MACE-MPA-0+D3(BJ) (machine-learned potential) predicts that Li4CuNBrCl in Imm2 has a unit-cell volume (Z = 2) of 250.2 Å³.